First-principles data

crystal, symmetry, case, theory, remark, result
InNiAg₂F₈, P2/m, -, r2SCAN+U, -, nearest neighbours (Ni–F) 1.95 Å; nearest neighbours (In–F) 2.10 Å; nearest neighbours (Ag–F) 2.21 Å
K2Hg(SO4)2, R-3m, -, r²SCAN, -, electron mass (in the ab plane) 0.44 m_e; electron mass (along c) 1.4 m_e
Sm(IO₃)₃ (samarium iodate), P2₁/c, "point defect S_{O}, site 4e at 0.36 0.66 0.05, in equilibrium with the phases into which the crystal would decompose", r2SCAN with HSE06 band edges, further charges may be stable, formation energy with Fermi level in mid gap 8.09 eV
Ca2Au3Zn6, P-62m, -, r²SCAN, -, plasma frequency 4.97 eV; rms Fermi velocity 7.35 ×10⁵ m/s; resistivity times mean free path 15.6 ×10⁻¹⁶ Ω m²; lowest plasma frequency 4.30 eV; highest plasma frequency 6.10 eV; resistivity times mean free path along best axis 10.8 ×10⁻¹⁶ Ω m²
Hg₂Cd₂SeS₂Te, Pm, -, WC, doubtful: it includes the strain energy of another functional's geometry, formation energy -0.34 eV/atom
orthorhombic cesium lead bromide, Pnma, -, r2SCAN0, -, electronic permittivity 3.75
Au6Ge2Bi, C2/m, -, r²SCAN, -, interband ε2 (0.5 eV) 96; interband ε2 (0.75 eV) 78; interband ε2 (1 eV) 64; interband ε2 (1.25 eV) 47; interband ε2 (1.5 eV) 37; interband ε2 (2 eV) 22
BaAgAs, P63/mmc, -, r2SCAN+rVV10, -, field gradient Vzz (As) -10.8 ×10²¹ V/m²; field gradient's asymmetry (As) 0.00; quadrupole coupling size (As) 81.5 MHz; highest NQR line (As) 40.7 MHz
Fe2Ni2Ga, R-3m, -, r²SCAN, -, unscreened plasma energy of free electrons 6.15 eV; least unscreened plasma energy over polarisations 5.77 eV; lowest plasmon 15.79 eV; plasmonic quality −ε1/ε2 at 633 nm 0.19; sunlight absorbed by an opaque piece 36 %; daylight through a 10 nm film 26 %
Mg₅BaSi₃, Cmcm, electron transport, r2SCAN with spin–orbit coupling, "The undoped crystal's own electrons and holes change the coefficient by 10 μV/K or more up to 10¹⁹ per cm³ at 300 K, up to 10²⁰ at 600 K and up to 10²⁰ at 900 K, and the second set's often at heavier doping and lower temperature too. Those values, of which some even have their sign reversed, hang on the overlap, and on giving electrons and holes the same relaxation time. r2SCAN can close a real gap. HSE06 gives these bands a gap of 0.07 eV", highest power factor over relaxation time (300 K) 9.5 ×10¹⁰ W/(m K² s); highest power factor over relaxation time (600 K) 25 ×10¹⁰ W/(m K² s); highest power factor over relaxation time (900 K) 40 ×10¹⁰ W/(m K² s)
SnInZr₄N₂, P-6m2, -, r²SCAN, -, mean Bader basin volume (Zr) 14.7 Å³; mean Bader basin volume (In) 27.6 Å³; mean Bader basin volume (Sn) 27.2 Å³; mean Bader basin volume (N) 12.7 Å³
Cr2TaS6, C2/m, -, r2SCAN+rVV10, -, field gradient Vzz (Cr) 3.62 ×10²¹ V/m²; field gradient's asymmetry (Cr) 0.64; quadrupole coupling size (Cr) 13.1 MHz; highest NQR line (Cr) 7.00 MHz; field gradient Vzz (Ta) -14.1 ×10²¹ V/m²; field gradient's asymmetry (Ta) 0.59